Computed values

[r2SCAN+rVV10, against HSE06's band edges] Be₄PoSe₃ in #156, Hᵢ: ΔE_form(H_i, q = +1) at the VBM = 2.24 eV